{"compound": "GdAgGe (0001)", "space_group": "No. 189", "system": "Gd3Ge termination above Ag3Ge2", "method": "r²SCAN", "work function [eV]": 3.4}
{"compound": "MoCoB2", "space_group": "No. 62", "method": "GGA-PBEsol", "E_f [eV/atom]": -0.5}
{"compound": "Zn2MnPd2O8", "space_group": "C2/m", "method": "r²SCAN", "CBM effective mass [m_e]": 1.30}
{"compound": "CuAl2Se4 (101)", "space_group": "No. 121", "system": "film thickness 9.5 Å", "method": "GGA-PBEsol", "DOS within ~0.2 eV of EF [states/eV per atom]": 0.680}
{"compound": "TbHICl", "space_group": "No. 160", "method": "r2SCAN+rVV10 shifted to the HSE06 gap", "remark": "4f levels left out", "direct absorption onset at α = 1 μm⁻¹ [eV]": 4.40, "computed absorption threshold measured from the band-gap energy [eV]": 0.12, "direct absorption onset at α = 10 μm⁻¹ [eV]": 4.49, "direct contribution to the absorption coefficient at 589 nm [per μm]": 0.00, "limiting efficiency of a 0.5-micrometre-thick solar cell based on the direct absorption spectrum [%]": 0.0}
{"compound": "kyawthuite (BiSbO4)", "method": "HSE06", "computed Eg^dir [eV]": 4.39, "computed energy gap including spin-orbit interaction [eV]": 4.07, "ρ [g cm⁻³]": 8.25, "signed distance to the hull of all other phases (positive above) [meV per atom]": -67}
{"compound": "YGaSn", "space_group": "No. 109", "method": "r²SCAN", "zz component of the Sn electric-field-gradient tensor in its principal axis system [×10²¹ V/m²]": 7.71, "ηQ(Sn)": 0.86}
{"compound": "Sr2CaMoO6", "space_group": "No. 12", "method": "r²SCAN", "formation energy relative to the convex hull [meV per atom]": 10, "E_coh per atom [eV/atom]": 5.76, "ρ [g cm⁻³]": 4.89}
{"compound": "V4W5Cr", "space_group": "No. 123", "method": "r²SCAN", "mean interband ε″ (800–2500 nm)": 33}
{"compound": "Sr3Ni2O5", "space_group": "No. 71", "method": "r2SCAN+U", "ρ [g cm⁻³]": 5.64, "signed distance to the hull of all other phases (positive above) [meV per atom]": 96}
{"compound": "TiCoPdAl", "space_group": "No. 216", "method": "r²SCAN", "Im ε_inter at ħω = 0.5 eV": 25, "Im ε_inter at ħω = 0.75 eV": 44, "Im ε_inter at ħω = 1 eV": 33, "Im ε_inter at ħω = 1.25 eV": 27, "Im ε_inter at ħω = 1.5 eV": 22, "Im ε_inter at ħω = 2 eV": 21}
{"compound": "Al3P2Sb", "space_group": "P3m1", "system": "-2.4% uniaxial strain along [11-20]", "method": "GGA-PBEsol", "volume per atom [Å³ per atom]": 23}
{"compound": "RbRuIrAs2", "space_group": "No. 119", "method": "HSE06", "computed Eg [eV]": 0.0}
{"compound": "Ca2Y3S6", "space_group": "No. 12", "method": "r²SCAN", "shear modulus [GPa]": 41.3, "Young's modulus [GPa]": 101, "Poisson ratio": 0.23, "ρ [g cm⁻³]": 3.40, "bulk modulus of elasticity [GPa]": 61.1, "universal anisotropy": 0.40}
{"compound": "ZnAs2O4", "space_group": "No. 135", "system": "at 600 kelvin", "method": "r²SCAN", "κL along a in a single 100 nm grain [W/(m·K)]": 1.1, "lattice thermal conductivity along the b axis within a single 100 nm grain [W/(m·K)]": 1.1, "single-grain lattice thermal conductivity κl (c axis, 100 nm grain) [W/(m·K)]": 2.4}
{"compound": "MgAu8Ga2", "space_group": "No. 2", "method": "r²SCAN", "elastic stiffness constant C44 [GPa]": 33.0, "elastic stiffness constant C55 [GPa]": 30.4, "elastic stiffness constant C66 [GPa]": 31.8, "elastic stiffness constant C14 [GPa]": 2.2, "elastic stiffness constant C15 [GPa]": -2.3, "elastic stiffness constant C16 [GPa]": 8.7}
{"compound": "Ni2ZnIn2", "space_group": "No. 164", "method": "r²SCAN", "reflectance dip wavelength [nm]": 690, "reflectivity at the dip wavelength [%]": 46}
{"compound": "TiMoPt2Al4", "space_group": "No. 47", "method": "HSE06", "computed Eg [eV]": 0.0}
{"compound": "BaGa2Sn", "space_group": "No. 62", "method": "r²SCAN", "nearest-neighbour Ga–Ga distance [angstrom]": 2.55, "closest Ga–Sn contact distance [angstrom]": 2.85, "closest Ba–Ga contact distance [angstrom]": 3.44}
{"compound": "SiBCN glass (atomic ratio Si:B:C:N = 35:11:46:8, mass density 2.866 g cm⁻³)", "method": "r2SCAN+rVV10", "remark": "a learned potential made the glass; this method failed its lab check; its conductivities tend to be low", "Allen–Feldman thermal conductivity κAF at T = 100 K [W/(m·K)]": 0.526, "Allen–Feldman thermal conductivity κAF at T = 150 K [W/(m·K)]": 0.866, "Allen–Feldman thermal conductivity κAF at T = 200 K [W/(m·K)]": 1.12, "Allen–Feldman thermal conductivity κAF at T = 250 K [W/(m·K)]": 1.30, "Allen–Feldman thermal conductivity κAF at T = 400 K [W/(m·K)]": 1.59, "Allen–Feldman thermal conductivity κAF at T = 500 K [W/(m·K)]": 1.68}
{"compound": "Cu2Fe3Sb(PO4)6", "space_group": "No. 1", "method": "r2SCAN+U", "n-type DOS effective mass [m_e]": 7.3, "conduction-band effective DOS at 300 K [cm⁻³]": 4.9e+20, "energy separation to the next conduction band of the same spin [eV]": 1.80, "absolute energy difference between the majority- and minority-spin conduction band edges [eV]": 0.53, "hole effective mass [m_e]": 12, "density-of-states mass md* for holes [m_e]": 5.6}
{"compound": "BiZnSbO", "space_group": "P4/nmm", "method": "WC", "remark": "doubtful: it includes the strain energy of another functional's geometry", "E_f [eV/atom]": -0.4}
{"compound": "BaP10", "space_group": "No. 36", "method": "r²SCAN", "volume per atom [Å³ per atom]": 23}
{"compound": "Ti6PdGe", "space_group": "No. 200", "method": "r²SCAN", "Im ε_inter at ħω = 3 eV": 12, "Im ε_inter at ħω = 5 eV": 8.9}